## Al<sub>6</sub>N<sub>3</sub>P<sub>2</sub>As (Pmm2)
SevenNet-l3i5 (machine-learned potential) results
unit cell volume: 150.4 Å³
number of atoms in the cell: 12

## Ti6Rh2Mn3Co (I4mm)
MACE-MPA-0 (machine-learned potential) results
cell volume V: 328.0 Å³
number of formula units Z: 2
volume per atom: 13.67 Å³

## Na<sub>2</sub>ScGaS<sub>4</sub> (I-4)
PET-OMAD-S (machine-learned potential) results
conventional cell volume (16 atoms): 385.4 Å³

## Pd<sub>2</sub>Au<sub>3</sub>In<sub>2</sub>Sn<sub>3</sub> (P2/m)
DFT (PBEsol) results
cell volume V: 206.2 Å³
number of atoms in the cell: 10

## Mg<sub>2</sub>Pd<sub>6</sub>B (Fm-3m)
DFT (PBEsol) results
cell volume (Z = 4): 513.8 Å³

## Al<sub>5</sub>N<sub>2</sub>As<sub>2</sub>Sb (R3m)
vdW-DF-cx results
unit cell volume (hexagonal axes): 563.1 Å³
number of formula units Z: 3

## ScZrN2 (R-3m)
r2SCAN meta-GGA results
unit cell volume (hexagonal axes, 12 atoms): 140.4 Å³

## LuScGe<sub>2</sub> (Pm)
SOGGA results
cell volume V: 77.62 Å³
number of atoms in the cell: 4

## Sr<sub>4</sub>CaAl<sub>9</sub> (R-3m)
r2SCAN meta-GGA results
cell volume V (hexagonal axes): 1043 Å³
number of formula units Z: 3

## CaLaAlSn (Amm2)
r2SCAN meta-GGA results
unit-cell volume: 242.4 Å³
number of formula units Z: 2

## Ti<sub>3</sub>Pt (Pm-3n)
mBEEF results
conventional cell volume: 124.9 Å³
number of formula units Z: 2

## Na<sub>4</sub>PaPu<sub>3</sub>S<sub>8</sub> (R-3m)
r2SCAN meta-GGA results
unit cell volume (hexagonal axes, 48 atoms): 1149 Å³

## Sr7Al12ReO24Se2 (R3m)
r2SCAN meta-GGA results
conventional cell volume (hexagonal axes): 2378 Å³
number of atoms in the cell: 138

## CuTiF<sub>6</sub> (P-1)
MACE-MPA-0 (machine-learned potential) results
unit cell volume: 117.4 Å³
number of formula units Z: 1

## HgGa<sub>2</sub>SSe<sub>3</sub> (P1)
r2SCAN meta-GGA results
unit-cell volume (Z = 1): 177.5 Å³

## 4H-SiC (P6<sub>3</sub>mc)
MS2 results
conventional cell volume (8 atoms): 83.11 Å³

## LiBiW<sub>2</sub>O<sub>8</sub> (I-4)
DFT (PBEsol) results
unit cell volume (Z = 2): 303.6 Å³

## Sr2Pd4ZnSi3 (P-4m2)
DFT (PBEsol) results
unit-cell volume (10 atoms): 183.1 Å³

## LiY(CO<sub>3</sub>)<sub>2</sub> (C2/c)
r2SCAN meta-GGA results
unit cell volume (Z = 4): 409.2 Å³

## Na<sub>2</sub>SiN<sub>2</sub> (Ibam)
r²SCAN+rVV10 results
unit cell volume (Z = 4): 245.4 Å³

## LiCa2Mg3Au6 (Cmmm)
DFT (PBEsol) results
remark: doubtful: it relaxed to a cell whose proportions differ from the given one's by over 8%
unit cell volume: 456.6 Å³
number of atoms in the cell: 24

## Li<sub>4</sub>Mn<sub>3</sub>Cr(PO<sub>4</sub>)<sub>4</sub> (Pm)
HSE06 hybrid DFT results
unit cell volume: 301.6 Å³
number of formula units Z: 1

## CaYPd<sub>5</sub>As<sub>2</sub> (P4/mmm)
r2SCAN meta-GGA results
unit cell volume (9 atoms): 160.8 Å³
volume per atom: 17.87 Å³

## Mg<sub>2</sub>Zn<sub>4</sub>SSe<sub>5</sub> (P3m1)
DFT (PBE) results
unit cell volume (12 atoms): 288.8 Å³
volume per atom: 24.07 Å³